Simulation summary

compound  space group  method  energy above the hull (EAH) [meV atom⁻¹]  cohesion energy [eV atom⁻¹]  DOS at the Fermi level [per eV per atom]  bare Sommerfeld coefficient [mJ/(mol K²)]  D_calc [g/cc]  spin-orbit-corrected formation energy per atom [eV atom⁻¹]
Sn2MnTl3Te6  C2/m, No. 12  r2SCAN+rVV10  28  3.04  0.51  14.4  7.49  -0.309
Bi4Pt4Ba3  Immm, No. 71  r2SCAN+rVV10  37  4.51  0.39  10.2  10.63  -0.687